Computed values

Task: estimate the GGA-PBEsol result for Al₃NiMn₂ [No. 123].
Answer: volume of the unit cell (Z = 1) 74.05 Å³

Task: estimate the PBEsol+D3 result for Li4Br3Cl [Pm-3m].
Answer: unit-cell volume 148.6 Å³ and number of formula units Z 1

Task: estimate the GGA-PBEsol result for double perovskite calcium magnesium tungstate.
Answer: unit cell volume (20 atoms) 230.4 Å³

Task: estimate the r²SCAN result for CoOs3Si6 [P-4c2].
Answer: unit-cell volume 270.6 Å³ and number of formula units Z 2

Task: estimate the PET-OMAD-S (machine-learned potential) result for LuMg [No. 166].
Answer: unit cell volume (hexagonal axes) 147.5 Å³ and number of formula units Z 3

Q: What does rev-vdW-DF2 give for GeSiCSn [No. 160]?
A: The unit cell volume (hexagonal axes) is 440.6 Å³ and the number of atoms in the cell is 24.

Task: estimate the GGA-PBE result for Ag2CdTl [Pmm2].
Answer: unit cell volume 85.68 Å³, number of formula units Z 1 and volume per atom 21.42 Å³

Q: What does DFT-LDA give for SnGeSe4 [C2/m]?
A: The cell volume (12 atoms) is 275.0 Å³ and the volume per atom is 22.92 Å³.

Task: estimate the GGA-PBEsol result for Nb₂MoHf₃N₆ [No. 164].
Answer: unit-cell volume 130.2 Å³ and number of formula units Z 1

Task: estimate the PET-OMAD-S (machine-learned potential) result for Al₃Ca₂ [No. 43].
Answer: cell volume 956.7 Å³ and number of atoms in the cell 40

Task: estimate the r²SCAN result for rock-salt lead monotelluride [No. 225].
Answer: unit-cell volume 279.0 Å³ and number of atoms in the cell 8

Q: What does r²SCAN give for NaLaHf2O6 [R3]?
A: The unit cell volume (hexagonal axes, 30 atoms) is 399.1 Å³.

Q: What does GGA-PBEsol give for Sn₂Cu₅Ag [No. 38]?
A: The unit-cell volume (Z = 2) is 234.3 Å³.

Q: What does GGA-PBEsol give for HgMgS₂ [No. 115]?
A: The unit cell volume is 95.64 Å³ and the number of formula units Z is 1.

Q: What does PET-OMat-S+D3(BJ) (machine-learned potential) give for Ba2SCl2 [P-3m1]?
A: The unit-cell volume (5 atoms) is 162.4 Å³.

Task: estimate the GGA-PBEsol result for AlPd₂Ba [No. 194].
Answer: cell volume V (Z = 2) 184.4 Å³ and volume per atom 23.05 Å³

Task: estimate the GGA-PBEsol result for NaTl-type InNa.
Answer: conventional cell volume 393.7 Å³ and number of formula units Z 8

Task: estimate the DFT-LDA result for ordered SnS₀.₅Se₀.₅ [No. 25].
Answer: unit cell volume 98.25 Å³ and number of atoms in the cell 4

Q: What does r²SCAN give for Tl₃Ag₅ [No. 12] (remark: doubtful: the cells may differ in a second way, such as a distortion that only some of them made, so their differences needn't come from the stated change)?
A: The unit cell volume is 338.6 Å³ and the number of atoms in the cell is 16.

Task: estimate the GGA-PBEsol result for Ga₅Cu₃Ru [No. 119].
Answer: cell volume (18 atoms) 276.5 Å³ and volume per atom 15.36 Å³

Q: What does r²SCAN give for V₂AlNaO₇ [No. 14]?
A: The cell volume V is 601.0 Å³ and the number of formula units Z is 4.

Task: estimate the PET-MAD-S 1.6 (machine-learned potential) result for ScAsS₂ [No. 1].
Answer: unit cell volume 192.1 Å³ and number of atoms in the cell 8

Task: estimate the r²SCAN result for AlNi₃Tm₃ [No. 63].
Answer: unit-cell volume (28 atoms) 507.1 Å³

Task: estimate the PET-OMat-S (machine-learned potential) result for Rh3Cu2Ag2 [I4mm].
Answer: unit cell volume 203.4 Å³, number of formula units Z 2 and volume per atom 14.53 Å³